Computed values

With r2SCAN meta-GGA, we obtain for tavorite-type Fe(SO4)F [C2/c] a unit cell volume of 331.2 Å³ and a number of formula units Z of 4.

Calculations on AgTl5 [I4/mcm] with PET-OMat-S (machine-learned potential) yield a unit cell volume (Z = 4) of 725.5 Å³ and a volume per atom of 30.23 Å³.

With PET-OMat-S (machine-learned potential), we obtain for half-Heusler ScNiSb a unit cell volume (12 atoms) of 227.4 Å³ and a volume per atom of 18.95 Å³.

Calculations on HgIn2SnP4 [I-42m] with HSE06 hybrid DFT yield a cell volume of 408.2 Å³ and a number of atoms in the cell of 16.

With DFT (PBEsol), we obtain for BeCd3Te4 [R3m] a unit cell volume (hexagonal axes, 24 atoms) of 745.7 Å³.

With HSE06 hybrid DFT, we obtain for CdCl2 [R-3m] a cell volume V (hexagonal axes, Z = 3) of 256.1 Å³ and a volume per atom of 28.45 Å³.

With PET-MAD-S 1.6 (machine-learned potential), we obtain for ScTi2N3 [Immm] a cell volume of 121.0 Å³ and a number of atoms in the cell of 12.

With MEAM (force field), we obtain for Fe9Co7 [Pm-3m] a cell volume V (Z = 1) of 186.6 Å³ and a volume per atom of 11.66 Å³.